Computed values

Q: What does DFT (PBEsol) give for rhombohedral InLaSe2 (R3m)?
A: The unit cell volume (hexagonal axes) is 366.5 Å³ and the number of formula units Z is 3.

Q: What does PBE+U give for orthorhombic SnGdMg (Pnma)?
A: The unit cell volume (12 atoms) is 313.3 Å³ and the volume per atom is 26.11 Å³.

Q: What does r²SCAN+rVV10 give for orthorhombic antimony trisulfide?
A: The unit cell volume is 494.6 Å³, the number of formula units Z is 4 and the volume per atom is 24.73 Å³.

Task: estimate the BEEF-vdW result for hexagonal gallium oxide (P63/mmc).
Answer: unit cell volume 107.3 Å³, number of atoms in the cell 10 and volume per atom 10.73 Å³

Task: estimate the DFT (r2SCAN) result for orthorhombic SnNb3C (Cmcm).
Answer: unit cell volume (20 atoms) 326.4 Å³

Q: What does PET-MAD-S 1.6+D3(BJ) (machine-learned potential) give for rhombohedral Cs2SeN2 (R-3m)?
A: The unit cell volume (hexagonal axes, Z = 3) is 465.1 Å³.

Task: estimate the r²SCAN+U result for Sr2TiMoO6 (Pmmm).
Answer: unit cell volume (10 atoms) 124.2 Å³

Task: estimate the DFT (r2SCAN) result for orthorhombic Ti5Si (Cmmm).
Answer: unit cell volume 193.4 Å³ and number of atoms in the cell 12

Task: estimate the DFT (r2SCAN) result for tetragonal CoZrGe2 (P4/nmm).
Answer: unit cell volume 129.2 Å³ and number of atoms in the cell 8

Task: estimate the DFT (PBEsol) result for orthorhombic MgGaAlO4 (Imma).
Answer: unit cell volume (Z = 4) 279.3 Å³

Q: What does DFT (r2SCAN) give for Pb2ScOsO6 (R3)?
A: The unit cell volume (hexagonal axes) is 504.6 Å³ and the number of formula units Z is 3.

Task: estimate the DFT (PBE) result for AlBN2 (P3m1).
Answer: unit cell volume 33.45 Å³ and number of atoms in the cell 4

Q: What does DFT-LDA give for α-zirconium (P63/mmc)?
A: The unit cell volume is 43.32 Å³ and the number of atoms in the cell is 2.

Q: What does Stillinger-Weber (force field) give for tetragonal HgCd2Se3 (I-4m2)?
A: The unit cell volume is 334.1 Å³, the number of formula units Z is 2 and the volume per atom is 27.84 Å³.

Task: estimate the PBE+D3(BJ) result for orthorhombic Sn2S3Se (Pmc21).
Answer: unit cell volume 281.3 Å³ and number of formula units Z 2

Task: estimate the DFT (r2SCAN) result for rhombohedral InPd3Sr2 (R-3m).
Answer: unit cell volume (hexagonal axes) 394.6 Å³ and number of atoms in the cell 18

Q: What does TPSSh give for trigonal Zn2BeSeTe2 (P3m1)?
A: The unit cell volume is 147.5 Å³ and the number of formula units Z is 1.

Q: What does PBE+rVV10L give for orthorhombic CuSbF4 (Cmmm)?
A: The unit cell volume (Z = 2) is 181.9 Å³ and the volume per atom is 15.16 Å³.

Q: What does hybrid DFT (HSE06) give for monoclinic SnSi3 (Cm)?
A: The unit cell volume is 372.8 Å³, the number of formula units Z is 4 and the volume per atom is 23.30 Å³.

Task: estimate the DFT (r2SCAN) result for tetragonal Tc4CeP2 (P42/mnm).
Answer: unit cell volume 217.8 Å³ and number of atoms in the cell 14

Q: What does DFT (r2SCAN) give for orthorhombic BAl3P3Sb (Pmm2)?
A: The unit cell volume is 160.6 Å³, the number of atoms in the cell is 8 and the volume per atom is 20.08 Å³.

Task: estimate the DFT (r2SCAN) result for V3S4 (P63/m).
Answer: unit cell volume (Z = 2) 257.6 Å³

Task: estimate the MACE-MPA-0+D3(BJ) (machine-learned potential) result for ScY2AlO6 (P-6m2).
Answer: unit cell volume 127.4 Å³, number of atoms in the cell 10 and volume per atom 12.74 Å³

Task: estimate the hybrid DFT (HSE06) result for tetragonal ScY2MgAs (P4/mmm).
Answer: unit cell volume 149.3 Å³ and number of atoms in the cell 5